DFT results

InHSe (P1̄)
functional: vdW-DF-C09
unit-cell volume (Z = 2): 148.4 Å³

CuNb₂Sb₃ (P4̄m2)
functional: TM
unit-cell volume: 115.5 Å³
number of formula units Z: 1
volume per atom: 19.25 Å³